First-principles data

Q: What does GFN1-xTB (tight binding) give for SnSi3 (P-4m2)?
A: The volume of the unit cell is 96.41 Å³ and the number of atoms in the cell is 4.

Task: estimate the HSE06 result for Hf₄Ta₂O₁₃ (P1).
Answer: volume of the unit cell 397.9 Å³ and number of formula units Z 2

Task: estimate the r2SCAN result for Zr₃Ni₄ (I4/mmm).
Answer: volume of the unit cell (Z = 2) 217.1 Å³

Task: estimate the rVV10 result for B₂NAs (P-6m2).
Answer: volume of the unit cell 55.84 Å³ and number of formula units Z 1

Task: estimate the MS0 result for La₂GaAl₄Si (Amm2).
Answer: volume of the unit cell (Z = 2) 340.9 Å³

Task: estimate the PBEsol result for Zn₂STe (I-42d).
Answer: volume of the unit cell 370.9 Å³, number of formula units Z 4 and volume per atom 23.18 Å³

Task: estimate the r2SCAN-L result for HfCrPt₆ (P4/mmm).
Answer: volume of the unit cell (Z = 1) 126.3 Å³

Q: What does PBEsol give for TiTaGeSi₃ (C2)?
A: The volume of the unit cell is 173.4 Å³ and the number of atoms in the cell is 12.

Task: estimate the LAK result for LaCoIrGe₂ (I-4m2).
Answer: volume of the unit cell 185.9 Å³ and number of atoms in the cell 10

Task: estimate the r2SCAN result for Au6In (P4/mmm).
Answer: volume of the unit cell (7 atoms) 135.6 Å³

Q: What does r2SCAN+U give for Ti2OsO6 (Pmn21)?
A: The volume of the unit cell (18 atoms) is 190.8 Å³.

Task: estimate the LDA result for orthorhombic germanium(II) selenide.
Answer: volume of the unit cell 173.2 Å³ and number of formula units Z 4